SCAN run on SmPd2Al3 (P6/mmm) finished: unit cell volume (Z = 1) = 105.2 Å³
EAM (force field) run on W2CoAl3 (R-3m) (remark: doubtful: it relaxed to a cell whose proportions differ from the given one's by over 8%) finished: volume of the conventional unit cell (hexagonal axes, 18 atoms) = 275.2 Å³, volume per atom = 15.29 Å³
PBE+SOC run on hcp yttrium (P6₃/mmc) finished: volume of the conventional unit cell = 65.61 Å³, number of atoms in the cell = 2
HSEsol run on B1 Cu1 S3 Zn1 (Cc) finished: unit cell volume = 372.5 Å³, number of atoms in the cell = 24, volume per atom = 15.52 Å³
PBEsol run on Cs1 Sb1 Te2 (R3m) finished: unit cell volume (hexagonal axes, 12 atoms) = 458.6 Å³
r2SCAN run on Ni1 Ru2 W1 (P4/mmm) finished: unit cell volume = 53.16 Å³, number of formula units Z = 1, volume per atom = 13.29 Å³
LAK run on BiSe (Fm-3m) finished: unit-cell volume = 246.8 Å³, number of atoms in the cell = 8
r2SCAN-L run on Al3 Pd2 Sc1 (P6/mmm) finished: volume of the unit cell = 99.73 Å³, number of atoms in the cell = 6
PET-OMat-S (machine-learned potential) run on Cu1 Ir1 W1 (I4mm) finished: unit-cell volume (6 atoms) = 85.54 Å³
HSE06 run on Ge1 Mg1 Pb2 S4 (Pmm2) finished: unit cell volume (Z = 1) = 182.1 Å³, volume per atom = 22.76 Å³
LDA run on tin(II) telluride (I4/mmm) finished: unit-cell volume (Z = 4) = 246.2 Å³, volume per atom = 30.78 Å³
MACE-MPA-0 (machine-learned potential) run on Ge2 Ir3 La1 (P6/mmm) finished: cell volume V = 107.6 Å³, number of atoms in the cell = 6
EAM (force field) run on Mo1 Pt3 (Pmmn) finished: conventional cell volume (8 atoms) = 124.3 Å³
r2SCAN+U run on Al1 O9 V3 (C2/c) finished: cell volume = 756.1 Å³, number of atoms in the cell = 52
LDA run on L12 Pt₃Sn (Pm3̄m) finished: unit cell volume = 62.82 Å³, number of atoms in the cell = 4
HSE06+D3(BJ) run on C₁₂H₉NOS₂ (P2₁/c) (remark: doubtful: the cell isn't fully relaxed) finished: unit cell volume (100 atoms) = 1080 Å³
r2SCAN run on Tl2PbSnF6 (P1) finished: cell volume V (10 atoms) = 201.3 Å³, volume per atom = 20.13 Å³
HSE06 run on Cu4 Ra1 Se4 Sn1 (Amm2) finished: conventional cell volume (20 atoms) = 465.6 Å³
r2SCAN+rVV10 run on Ge1 P1 Te3 (P2₁/m) finished: volume of the conventional unit cell = 268.3 Å³, number of formula units Z = 2, volume per atom = 26.83 Å³
r2SCAN run on In2 S4 Te1 (I4/m) finished: unit cell volume = 373.8 Å³, number of formula units Z = 2, volume per atom = 26.70 Å³
PBE run on zinc metasilicate (C2/m) finished: volume of the unit cell = 196.1 Å³, number of formula units Z = 4
r2SCAN+rVV10 run on Sc5SbS5Cl8 (Pm) finished: unit cell volume (Z = 1) = 527.6 Å³, volume per atom = 27.77 Å³
r2SCAN run on Ac1 O3 Pd1 Rb1 (C2/m) finished: unit-cell volume (24 atoms) = 427.2 Å³, volume per atom = 17.80 Å³
WC run on As1 Bi2 Sb1 Tl4 (I4̄) finished: unit-cell volume (16 atoms) = 597.6 Å³, volume per atom = 37.35 Å³